First-principles data

Compound	Space group	Functional	Result
LaVN2	P4/mmm	PBEsol	unit cell volume (Z = 1) 52.93 Å³
Zn2Mg2SeTe3	R3m	MS1	volume of the unit cell (hexagonal axes) 706.9 Å³; number of atoms in the cell 24
VSn4	Im-3m	r2SCAN	cell volume V 255.5 Å³; number of formula units Z 2
α-Y2Si2O7	-	r2SCAN	cell volume V (Z = 4) 525.8 Å³
SmCuO2	R-3m	r2SCAN	conventional cell volume (hexagonal axes, Z = 3) 197.6 Å³
LaZnSbO	R-3m	HSE06	volume of the unit cell (hexagonal axes) 531.8 Å³; number of formula units Z 6; volume per atom 22.16 Å³
La	Im-3m	PBEsol	unit cell volume (2 atoms) 69.91 Å³; volume per atom 34.95 Å³
ZrTaCN	R3m	r2SCAN+rVV10	cell volume V (hexagonal axes) 139.6 Å³; number of formula units Z 3